1. Nb5 O7 [P4/mmm, no. 123]: r2SCAN, harmonic, at constant volume harmonic heat capacity C_V at 298 K (r2SCAN) 234 J/(mol K)
2. Ag3 Si1 Te4 [I-42m, no. 121]: r2SCAN+rVV10 hull distance 30 meV per atom, cohesive energy (E_coh) 3.09 eV atom⁻¹, density of states at the Fermi energy 0.74 per eV per atom, γ_bare 13.92 mJ/(mol K²), ρ 5.97 g/cm³, formation energy E_f calculated with spin–orbit coupling (SOC) -0.046 eV atom⁻¹